## TiCu<sub>2</sub>Rb<sub>2</sub>S<sub>4</sub> in P4<sub>2</sub>/mcm, tetragonal
revTPSS results
cell volume (18 atoms): 411.1 Å³

## SrAgIn2Sn in I4mm
r²SCAN results
cell volume: 270.6 Å³
number of atoms in the cell: 10

## AlGa<sub>3</sub>As<sub>4</sub> in P6<sub>3</sub>mc, hexagonal
r2SCAN+rVV10 results
cell volume: 361.1 Å³
number of formula units Z: 2

## Ac<sub>2</sub>NaCsO<sub>4</sub> in P3m1, trigonal
PBEsol results
cell volume: 158.0 Å³
number of atoms in the cell: 8

## Ti4TaB4N3 in P-3m1
PBEsol results
cell volume: 108.2 Å³
number of formula units Z: 1

## Pd<sub>2</sub>Te<sub>2</sub>SeS in Pm, monoclinic
MS1 results
cell volume: 127.1 Å³
number of atoms in the cell: 6

## NiCoGe in P6<sub>3</sub>/mmc, hexagonal
r²SCAN results
cell volume (6 atoms): 69.78 Å³

## Sr2CaAl in P4/mmm
MACE-MPA-0 (machine-learned potential) results
cell volume: 157.0 Å³
number of formula units Z: 1
volume per atom: 39.24 Å³

## Sr<sub>6</sub>CTeCl<sub>6</sub> in P4/mmm, tetragonal
LDA results
cell volume: 408.4 Å³
number of atoms in the cell: 14
volume per atom: 29.17 Å³

## PdMnS<sub>2</sub> in R-3m, rhombohedral
r²SCAN results
cell volume (hexagonal axes, 12 atoms): 212.4 Å³
volume per atom: 17.70 Å³

## RhHfSi<sub>2</sub> in Pnma, orthorhombic
r²SCAN results
cell volume (Z = 4): 239.8 Å³

## TiCsI<sub>3</sub> in P6<sub>3</sub>/mmc, hexagonal
MACE-MPA-0 (machine-learned potential) results
cell volume: 413.6 Å³
number of formula units Z: 2

## Tl<sub>5</sub>Ag in P4/mmm, tetragonal
PET-OMAD-S (machine-learned potential) results
cell volume (Z = 1): 157.0 Å³

## Pb<sub>5</sub>Cs<sub>4</sub> in P2<sub>1</sub>, monoclinic
r²SCAN results
cell volume (18 atoms): 901.1 Å³
volume per atom: 50.06 Å³

## KMoF4 in P-1
r2SCAN+U results
cell volume: 195.0 Å³
number of formula units Z: 2

## CuNa<sub>2</sub>F<sub>4</sub> in P2<sub>1</sub>/c, monoclinic
CHGNet 0.3.0 (machine-learned potential) results
cell volume: 178.8 Å³
number of formula units Z: 2
volume per atom: 12.77 Å³

## Al<sub>3</sub>Ti<sub>4</sub> in P6/mmm, hexagonal
PET-MAD-S 1.6 (machine-learned potential) results
cell volume: 113.7 Å³
number of atoms in the cell: 7

## PbHgCu<sub>2</sub>Se<sub>2</sub>Te<sub>2</sub> in Fmm2, orthorhombic
r²SCAN results
cell volume (32 atoms): 905.6 Å³

## GeBi<sub>2</sub>Se<sub>2</sub>Te<sub>2</sub> in R3m, rhombohedral
rev-vdW-DF2 results
cell volume (hexagonal axes): 627.3 Å³
number of atoms in the cell: 21

## AgZn<sub>4</sub>Y in F-43m, cubic
PET-OMat-S (machine-learned potential) results
cell volume: 425.4 Å³
number of atoms in the cell: 24
volume per atom: 17.73 Å³

## Al<sub>3</sub>Pd<sub>2</sub>Sc<sub>3</sub>Si in P-62m, hexagonal
optB88-vdW results
cell volume: 160.7 Å³
number of formula units Z: 1
volume per atom: 17.85 Å³

## tetragonal VPbO<sub>3</sub>
PBEsol results
cell volume (Z = 1): 66.41 Å³

## Sn3Sb4 in R-3m
r2SCAN+rVV10 results
cell volume (hexagonal axes): 611.1 Å³
number of atoms in the cell: 21

## Hf4TiSSe9 in Cm
r2SCAN+rVV10 results
cell volume: 732.0 Å³
number of formula units Z: 2

## AlOBr in Pmmn
r2SCAN+D3(BJ) results
cell volume: 98.40 Å³
number of atoms in the cell: 6

## fluorite-type BaCl<sub>2</sub>
PBEsol results
cell volume (12 atoms): 379.8 Å³

## SnMgAg<sub>2</sub>S<sub>4</sub> in I-4, tetragonal
r2SCAN+rVV10 results
cell volume (16 atoms): 376.8 Å³
volume per atom: 23.55 Å³

## alpha-Cd<sub>3</sub>As<sub>2</sub> in I4<sub>1</sub>/acd, tetragonal
r²SCAN results
cell volume (Z = 32): 4147 Å³

## CdS in P6<sub>3</sub>mc, hexagonal
Stillinger-Weber (force field) results
cell volume: 198.7 Å³
number of atoms in the cell: 8

## GaTa<sub>2</sub>C in R3m, rhombohedral
r²SCAN results
cell volume (hexagonal axes): 169.6 Å³
number of atoms in the cell: 12

## ZnGeO<sub>3</sub> ilmenite
PBE results
cell volume (hexagonal axes): 310.4 Å³
number of formula units Z: 6
volume per atom: 10.35 Å³

## RuO<sub>2</sub> in P4<sub>2</sub>/mnm, tetragonal
SCAN+rVV10 results
cell volume: 61.98 Å³
number of formula units Z: 2